Computed values

* Ba3Ag2O5 (space group #71): r2SCAN unit cell volume 352.0 Å³, number of formula units Z 2, volume per atom 17.60 Å³
* CuHgO2 (space group #88): r2SCAN+U unit cell volume (32 atoms) 411.5 Å³
* TiTaC (space group P3m1): r2SCAN unit cell volume 40.23 Å³, number of atoms in the cell 3, volume per atom 13.41 Å³
* Zn2TiO4 (space group #55): PBEsol unit cell volume (Z = 2) 148.5 Å³
* K2MgGeO4 (space group #82): r2SCAN+D3(BJ)-ATM unit cell volume 243.6 Å³, number of formula units Z 2
* ordered Ga0.5Al0.5P0.25Sb0.75 (space group #6): r2SCAN unit cell volume 215.0 Å³, number of atoms in the cell 8
* In4P3As (space group #156): PBEsol unit cell volume 208.3 Å³, number of formula units Z 1
* AgHf3Te6 (space group #162): r2SCAN+rVV10 unit cell volume (Z = 1) 289.8 Å³, volume per atom 28.98 Å³
* LaCdSi (space group #63): PBEsol unit cell volume (Z = 4) 288.7 Å³
* Li2NiMn3O8 (space group R3m): MACE-MPA-0 (machine-learned potential) unit cell volume (hexagonal axes, 42 atoms) 434.3 Å³
* δ-Ni2Al3: r2SCAN unit cell volume (Z = 1) 67.57 Å³
* Cs2IrCl4I2 (space group #139): MACE-MPA-0 (machine-learned potential) (remark: doubtful: it relaxed to a cell whose proportions differ from the given one's by over 8%) unit cell volume 672.4 Å³, number of atoms in the cell 18
* BiBrF2 (space group #59): vdW-DF-cx unit cell volume 170.7 Å³, number of atoms in the cell 8
* Sc2BN3 (space group P-3m1): PET-OMat-S (machine-learned potential) unit cell volume (6 atoms) 56.88 Å³, volume per atom 9.481 Å³
* Hf2AlO (space group #194): MACE-MPA-0 (machine-learned potential) unit cell volume (8 atoms) 125.1 Å³, volume per atom 15.64 Å³
* Si2CN4 (space group #41): GFN1-xTB (tight binding) unit cell volume 400.9 Å³, number of atoms in the cell 28